- MgZn2(AsO4)2 in #14, Li substituting for Zn: r2SCAN with HSE06 band edges (remark: further charges may be stable) emission width at 300 K (electron capture at charge 0) 0.73 eV
- ZnSnPAs in #160: LDA volume 23 Å³/atom
- marcasite-type RuTe2 in Pnnm, I on Te's site, in the growth that favours it most: r2SCAN with HSE06 band edges formation energy with Fermi level at valence band top (charge +1) 1.23 eV, formation energy with Fermi level at valence band top (charge 0) 1.91 eV, formation energy with Fermi level at valence band top (charge -1) 2.88 eV
- SrYAgTe2S in #63: r2SCAN+rVV10 nearest neighbours (Ag–S) 2.57 Å, nearest neighbours (Ag–Te) 2.76 Å, nearest neighbours (Y–S) 2.86 Å, nearest neighbours (Sr–S) 3.08 Å